Simulation summary

Cu_i–C_O in α-quartz SiO2 (#154) was studied in HSE06 hybrid DFT (remark: C_O–Cu_i(+3) may not be converged; the host may rearrange around C_O–Cu_i(+3)), where its binding energy (positive if they attract) (Fermi level at the valence band's top) equals -2.90 eV. V_Al–La_Al in sapphire (Al2O3) was studied in HSE06 hybrid DFT (remark: La_Al–v_Al(0) can rearrange into a lower defect; the host may rearrange around La_Al–v_Al(0); La_Al–v_Al can rearrange into a lower defect; v_Al can rearrange into a lower defect), where its binding energy (positive if they attract) (La_Al(0) + v_Al(0) → La_Al–v_Al(0)) equals 2.54 eV. Within HSE06 hybrid DFT, Be on Ga's site next to Sc on Ga's site in wurtzite GaN (P63mc) is found to have a binding energy (positive if they attract) (Fermi level at the valence band's top) of 0.13 eV, a binding energy (positive if they attract) (Fermi level at mid-gap) of 0.07 eV, a binding energy (positive if they attract) (Fermi level at the conduction band's bottom) of 0.07 eV and a binding energy (positive if they attract) (between neutral defects) of 0.13 eV. Within r2SCAN meta-GGA, N on O's site next to a vacancy of In in InGaZnO4 (P2/m) (an ordered alloy) (remark: the host may rearrange around v_In(0)) is found to have a binding energy (positive if they attract) (N_O(0) + v_In(0) → N_O–v_In(0)) of 3.08 eV. Mg_Hf–Ca_Hf in baddeleyite-type HfO2 was studied in r2SCAN meta-GGA (remark: the host may rearrange around Ca_Hf–Mg_Hf(0); the host may rearrange around Ca_Hf(0)), where its binding energy (positive if they attract) (Ca_Hf(0) + Mg_Hf(0) → Ca_Hf–Mg_Hf(0)) equals 1.03 eV. W on Hf's site next to Y on Zr's site in HfZrO4 (Pc) (an ordered alloy) was studied in HSE06 hybrid DFT, where its binding energy (positive if they attract) (W_Hf(+2) + Y_Zr(-1) → W_Hf–Y_Zr(+1)) equals 0.50 eV, its binding energy (positive if they attract) (W_Hf(+1) + Y_Zr(-1) → W_Hf–Y_Zr(0)) equals 0.37 eV, its binding energy (positive if they attract) (W_Hf(0) + Y_Zr(-1) → W_Hf–Y_Zr(-1)) equals 0.11 eV, its binding energy (positive if they attract) (W_Hf(-1) + Y_Zr(-1) → W_Hf–Y_Zr(-2)) equals -0.12 eV and its binding energy (positive if they attract) (W_Hf(-2) + Y_Zr(-1) → W_Hf–Y_Zr(-3)) equals -0.13 eV. Zn_Al–S_N in wurtzite AlN (#186) was studied in HSE06 hybrid DFT, where its binding energy (positive if they attract) (S_N(+1) + Zn_Al(0) → S_N–Zn_Al(+1)) equals 0.45 eV and its binding energy (positive if they attract) (S_N(+1) + Zn_Al(-1) → S_N–Zn_Al(0)) equals 1.02 eV. Si_i–Se_Si in diamond cubic Si was studied in HSE06 hybrid DFT (remark: Se_Si–Si_i(0) has rearranged away from the named sites), where its binding energy (positive if they attract) (Se_Si(0) + Si_i(0) → Se_Si–Si_i(0)) equals 3.24 eV.